Simulation summary

Task: estimate the r2SCAN+U result for Na3Li3Fe2F12 (space group Ia-3d).
Answer: valence-band separation Ev1 − Ev2 within the VBM spin channel 0.00 eV

Q: What does r²SCAN give for Li3MnPtO6 (space group C2)?
A: The valence-band separation Ev1 − Ev2 within the VBM spin channel is 0.04 eV.

Q: What does r2SCAN+rVV10 give for AgPbUS4 (space group Imma)?
A: The valence-band separation Ev1 − Ev2 within the VBM spin channel is 0.00 eV.

Task: estimate the r²SCAN result for K2HgF6 (space group P-3m1).
Answer: valence-band separation Ev1 − Ev2 within the VBM spin channel 0.06 eV

Task: estimate the r2SCAN+U+rVV10 result for CaMnInBr5 (space group C2/c).
Answer: valence-band separation Ev1 − Ev2 within the VBM spin channel 0.28 eV

Q: What does r2SCAN+rVV10 give for BeSc6Br10 (space group P-1)?
A: The valence-band separation Ev1 − Ev2 within the VBM spin channel is 0.01 eV.

Q: What does r²SCAN give for Rb2EuP2O7 (space group C2/c)?
A: The valence-band separation Ev1 − Ev2 within the VBM spin channel is 0.00 eV.

Q: What does r²SCAN give for Dy6CrSi2S14 (space group P1)?
A: The valence-band separation Ev1 − Ev2 within the VBM spin channel is 1.27 eV.

Q: What does r2SCAN+rVV10 give for PaOBr (space group R-3m)?
A: The valence-band separation Ev1 − Ev2 within the VBM spin channel is 0.00 eV.

Q: What does r²SCAN give for Ca2RuIrO6 (space group C2/m)?
A: The valence-band separation Ev1 − Ev2 within the VBM spin channel is 0.25 eV.

Task: estimate the r2SCAN+U result for Mg14ZnNiO16 (space group P4/mmm).
Answer: valence-band separation Ev1 − Ev2 within the VBM spin channel 0.09 eV

Task: estimate the r2SCAN+U result for KFe(SO5)(SO4) (space group P21/m).
Answer: valence-band separation Ev1 − Ev2 within the VBM spin channel 0.14 eV

Q: What does r²SCAN give for ytterbium selenite fluoride (space group P-1)?
A: The valence-band separation Ev1 − Ev2 within the VBM spin channel is 0.13 eV.

Q: What does r²SCAN give for Cs4RhO5 (space group I4)?
A: The valence-band separation Ev1 − Ev2 within the VBM spin channel is 0.00 eV.

Q: What does r²SCAN give for RuSbO4 (space group P21/c)?
A: The valence-band separation Ev1 − Ev2 within the VBM spin channel is 0.00 eV.

Q: What does r²SCAN give for Ac2Mn2O3Se2 (space group I4/mmm)?
A: The valence-band separation Ev1 − Ev2 within the VBM spin channel is 0.06 eV.

Task: estimate the r²SCAN result for wurtz-stannite Cu2FeSiS4.
Answer: valence-band separation Ev1 − Ev2 within the VBM spin channel 0.00 eV

Q: What does r2SCAN+rVV10 give for K2CeBiS4 (space group P2/m)?
A: The valence-band separation Ev1 − Ev2 within the VBM spin channel is 1.78 eV and the absolute energy difference between the majority- and minority-spin VBMs is 1.79 eV.

Q: What does r2SCAN+rVV10 give for K2Au2NpSe4 (space group C2/m)?
A: The valence-band separation Ev1 − Ev2 within the VBM spin channel is 0.57 eV.